Au4Ni in I4/mmm was studied in PBEsol, where its E$_{form}$ equals 0.02 eV/atom.

CdIrSr$_2$ in #8 ((001) biaxial strain, ε$_∥$ = +2.25%, ε$_⊥$ = 0) was studied in r2SCAN, where its wavenumber of the lowest-lying optical phonon at the Brillouin zone centre (negative if imaginary) equals 73.74 cm^-1.

BiRuY$_4$ in #15 was studied in r2SCAN, where its zz component of the Ru electric-field-gradient tensor in its principal axis system equals -10.1 ×10²¹ V/m², its asymmetry parameter of the electric field gradient at Ru equals 0.12, its Ru NQCC (absolute value) equals 112 MHz, its frequency of the uppermost Ru NQR line equals 33.5 MHz, its zz component of the Bi electric-field-gradient tensor in its principal axis system equals 29.1 ×10²¹ V/m² and its asymmetry parameter of the electric field gradient at Bi equals 0.14.

Al$_5$NbRu$_6$ in #71 was studied in r2SCAN, where its CIE L* equals 68, its CIELAB red-green coordinate a* equals 1, its CIELAB b* (+ yellow, − blue) equals -9 and its C* value in CIELAB color space equals 9.

CsRbCeF6 in P-31c was studied in r2SCAN, where its energy above hull (E$_{hull}$) equals 58 meV per atom, its cohesive energy equals 4.75 eV/atom and its ρ$_{calc}$ equals 3.53 g/cm3.

Within r²SCAN+U+rVV10, NiBr3 in R-3 is found to have a Bader partial charge averaged over Ni sites of 0.96 e and a Bader partial charge averaged over Br sites of -0.32 e.

Within r2SCAN, B$_3$C$_2$Y$_2$ in #65 is found to have a worst-axis resistivity scaling figure of merit ρ$_0$ × λ of 17.5 ×10⁻¹⁶ Ω m².

Within r²SCAN+rVV10 with HSE06 band edges, a HfRu(110)/Ge(110) Schottky contact (remark: this method failed a lab check: a barrier's change between two metals on one substrate) is found to have a Schottky barrier Φ$_n$ of 0.525 eV and a Schottky barrier Φ$_p$ of 0.146 eV.

Within r2SCAN, Sn substituting for In in Pd2InSb in P-6m2 (1 in 8) is found to have a near-Fermi-level density of states (DOS, window half-width ≈ 0.4 eV) of 0.466 states/eV per atom.

In the lab, GaN (F-43m) shows a = 4.5 Å (cubic). Within PBE+D3, zinc-blende GaN in F-43m is found to have an a-axis length of 4.517 Å.

Within r2SCAN, F$_6$Li$_2$RhTl in #15 is found to have a Tl 6s orbital occupancy per atom of 1.8, a barycentre of the filled part of the Tl 6s band referenced to the valence band edge E$_v$ of -3.28 eV, a Tl 6p orbital occupancy per atom of 0.4, a barycentre of the filled part of the Tl 6p band referenced to the valence band edge E$_v$ of -4.18 eV, a Rh 4d orbital occupancy per atom of 7.1 and a barycentre of the filled part of the Rh 4d band referenced to the valence band edge E$_v$ of -1.87 eV.

Within r²SCAN+U+rVV10, Al$_2$I$_8$Mn in #12 is found to have an average Bader volume of Mn of 13.8 Å³, an average Bader volume of Al of 6.8 Å³ and an average Bader volume of I of 50.2 Å³.

Within r2SCAN, Sr2LaRh9 in R-3m (remark: metallic, and in good metals electrons carry most of the heat) is found to have a K/μ of 3.01, a compressional wave velocity of 4.58 km/s, a shear wave velocity of 2.20 km/s, an average acoustic velocity of 2.47 km/s, a T$_{Debye}$ of 280 K and a glass limit of κ$_{lat}$ of 0.72 W m⁻¹ K⁻¹.

Within r2SCAN, MnO$_3$Ra in #194 is found to have a magnetic transition temperature (MFA) of 557 K and a Curie-Weiss temperature θ$_{CW}$ of -521 K.

Within r2SCAN, Ca$_6$Cl$_2$IN$_3$ in #164 is found to have a cell volume per atom of 20.2 Å³/atom.

Within r²SCAN+rVV10, AsK$_4$Na$_2$P in #187 is found to have an effective mass of holes in the a–b plane of 2.2 m0 and a hole mass parallel to the c-axis of 6.2 m0.

amorphous Al85La10Ba5 oxide was studied in r²SCAN+rVV10 (remark: a learned potential made the glass), where its volumetric mass density equals 3.730 g/cm3, its modulus of elasticity equals 128.056 GPa, its mean cation coordination number equals 4.921, its bond length (mean) equals 1.996 Å and its per-atom formation energy equals -3.298 eV/atom.

Within r2SCAN, AuPdY$_2$ in #123 is found to have a calculated fundamental gap including spin–orbit effects of 0.00 eV.

Within PBEsol, Al$_2$N$_5$Sc$_3$ in #166 ((0001) biaxial strain, ε = +2%) is found to have a calculated energy band gap of 0.39 eV.

Rh4CuAl5 in P4/mmm (+2.4% biaxial strain in the (001) plane, other dimensions held) was studied in BLYP, where its strain energy equals 16.92 meV per atom and its mean in-plane normal stress in the tension-positive convention equals 7.701 GPa.

Co6ZnAs4 in P-6m2 was studied in r2SCAN, where its E$_{form}$ equals -0.04 eV/atom.

Within r2SCAN, OPt$_2$Y$_4$ in #11 is found to have a CIE L* of 74, a CIELAB red-green coordinate a* of 4, a CIELAB b* (+ yellow, − blue) of 16 and a C* value in CIELAB color space of 17.

Within HSE06, AcAgOSe in #129 is found to have an E$_{form}$ of -2.14 eV/atom.

potassium arsenide in #194 was studied in r²SCAN+rVV10 (remark: has imaginary modes), where its most imaginary phonon frequency equals -20 cm^-1, its maximum phonon wavenumber equals 159 cm^-1 and its highest Γ-point LO phonon wavenumber equals 159 cm^-1.